Computed values

1. Cd$_{3}$Zn$_{2}$SeS$_{4}$ in Cm: PET-MAD-S 1.6 (machine-learned potential) volume 23.5 Å³ per atom